{"formula": "SrSmInBr6", "sg": "P-31c, No. 163", "xc": "r2SCAN+rVV10", "remark": "4f levels left out", "energy above hull [meV/atom]": 64, "density [g/cm³]": 4.10}
{"formula": "NiV2S4", "sg": "C2/m, No. 12", "case": "neutral sulfur vacancy defect, site 4i at 0.37 0 0.02, S-rich", "xc": "DFT (r2SCAN)", "formation energy [eV]": 2.36}
{"formula": "rhombohedral yttrium oxyfluoride", "sg": "R-3m, No. 166", "case": "diffusion of interstitial phosphorus, q=-1", "xc": "DFT (r2SCAN)", "migration barrier (in all three dimensions) [eV]": 1.10}
{"formula": "Ho6RhBi2", "sg": "P-62m, No. 189", "xc": "r2SCAN+rVV10", "electrons per atom (filled shells, Ho 5d)": 2.1, "band centre from the Fermi level (filled shells, Ho 5d) [eV]": -1.88, "electrons per atom (filled shells, Rh 4d)": 8.3, "band centre from the Fermi level (filled shells, Rh 4d) [eV]": -2.72, "electrons per atom (filled shells, Bi 6s)": 1.6, "band centre from the Fermi level (filled shells, Bi 6s) [eV]": -11.46}
{"formula": "Ir(111) on a Ta-terminated Ta2N(0001) substrate", "xc": "r2SCAN+rVV10", "remark": "this method failed its lab check", "work of separation [J/m²]": 6.79, "work of adhesion (at most twice the metal's surface energy) [J/m²]": 5.81, "contact angle [degrees]": 0}
{"formula": "Mg2B24C", "sg": "P-4n2", "case": "N on C's site", "xc": "r2SCAN with HSE06 band edges", "transition level above valence band (+1/0) [eV]": 3.33, "transition level below conduction band (+1/0) [eV]": 0.06}
{"formula": "Zn2N", "sg": "Pnnm, No. 58", "case": "on the lattice of Co2N", "xc": "DFT (r2SCAN)", "lowest optical phonon at the zone centre (negative if imaginary) [cm⁻¹]": -110.1}
{"formula": "Eu2AgMg", "sg": "Amm2, No. 38", "xc": "DFT (r2SCAN)", "remark": "doubtful: it relaxed to a cell whose proportions differ from the given one's by over 8%", "magnetic moment [μB per atom]": 3.82}
{"formula": "m-zirconium oxide", "case": "tantalum on the zirconium site complexed with an oxygen vacancy defect", "xc": "PBE0", "transition level above valence band (+3/+2) [eV]": 3.79, "transition level above valence band (+2/+1) [eV]": 4.00, "transition level above valence band (+1/0) [eV]": 4.75, "transition level above valence band (0/-1) [eV]": 5.27, "transition level above valence band (-1/-3) [eV]": 5.57}
{"formula": "IrAg6", "sg": "I4/mmm, No. 139", "xc": "hybrid DFT (HSE06)", "density of states within about 0.2 eV of the Fermi level [states/eV per atom]": 0.414}
{"formula": "Pr8B7Cl7", "sg": "P-1, No. 2", "xc": "DFT (r2SCAN)", "mean Bader charge (Pr) [e]": 1.52, "mean Bader charge (B) [e]": -0.90, "mean Bader charge (Cl) [e]": -0.84}
{"formula": "C2/c clinoferrosilite (ferrous metasilicate)", "expt.": "bulk modulus = 113 GPa (clinoferrosilite, C2/c, single crystal, isothermal, third-order Birch-Murnaghan fit, high-pressure phase extrapolated to zero pressure, high-pressure single-crystal XRD)", "xc": "r2SCAN+U", "bulk modulus [GPa]": 83}
{"formula": "Sc13Cu11B2O26", "sg": "P1, No. 1", "case": "close pair", "xc": "hybrid DFT (HSE06)", "calculated widest gap near the Fermi level [eV]": 1.416, "calculated gap between filled and empty levels [eV]": 1.398}
{"formula": "NaYRuH6", "sg": "F-43m, No. 216", "case": "hafnium on the yttrium site, in the growth that favours it most", "xc": "r2SCAN with HSE06 band edges", "formation energy with Fermi level at valence band top (charge +1) [eV]": -0.20, "formation energy with Fermi level at valence band top (charge 0) [eV]": 3.69}
{"formula": "C5H8NO4Tl", "sg": "P2_1, No. 4", "xc": "r2SCAN+rVV10", "electron mass within layers [m_e]": 0.99, "electron density of states mass [m_e]": 1.8, "effective density of conduction states at 300 K [per cm³]": 6.1e+19, "distance to the next conduction band [eV]": 0.33, "hole mass [m_e]": 4.0, "hole mass within layers [m_e]": 2.7}
{"formula": "PdSe(001) [P4_2/mbc]/Cu2WS4(001) [I-42m] stack", "xc": "r2SCAN+rVV10", "work of separation [J/m²]": 0.38, "shortest distance across [Å]": 2.34, "interface dipole [eV]": 0.85}
{"formula": "Pd2Cu3Au", "sg": "Cmmm, No. 65", "xc": "DFT (r2SCAN)", "elastic constant (C44) [GPa]": 94.9, "elastic constant (C55) [GPa]": 94.4, "elastic constant (C66) [GPa]": 51.6}
{"formula": "NbRhIn", "sg": "Immm, No. 71", "xc": "DFT (r2SCAN)", "interband ε2 (0.5 eV)": 37, "interband ε2 (0.75 eV)": 34, "interband ε2 (1 eV)": 35, "interband ε2 (1.25 eV)": 48, "interband ε2 (1.5 eV)": 42, "interband ε2 (2 eV)": 25}
{"formula": "CuAl(10-1) [C2/m]/Ir(111) [Fm-3m] stack", "xc": "r2SCAN+rVV10", "work of separation [J/m²]": 4.43, "shortest distance across [Å]": 2.40, "contact potential [eV]": -1.29}
{"formula": "Cs2MnTe3", "sg": "Cmcm, No. 63", "xc": "r2SCAN+rVV10", "mean Bader charge (Cs) [e]": 0.76, "mean Bader charge (Mn) [e]": 0.91, "mean Bader charge (Te) [e]": -0.81}
{"formula": "Ag3LaAs2", "sg": "P-3m1", "xc": "DFT (r2SCAN)", "calculated band gap [eV]": 0.21}
{"formula": "MgZr4Rh5", "sg": "P4/mmm, No. 123", "xc": "DFT (r2SCAN)", "interband ε2 (0.5 eV)": 61, "interband ε2 (0.75 eV)": 46, "interband ε2 (1 eV)": 30, "interband ε2 (1.25 eV)": 22, "interband ε2 (1.5 eV)": 17, "interband ε2 (2 eV)": 12}
{"formula": "PtPd6Ag", "sg": "Fm-3m, No. 225", "case": "on the lattice of PtPd6Cu", "xc": "GAM", "calculated band gap [eV]": 0.00}
{"formula": "FeGeSi30", "sg": "P1, No. 1", "xc": "r2SCAN shifted to the HSE06 gap", "calculated onset above band gap [eV]": 0.29, "onset of direct absorption at 10 per μm [eV]": 1.73, "direct absorption at 589 nm [per μm]": 28, "efficiency of an ideal solar cell 0.5 μm thick by direct absorption [%]": 25.8}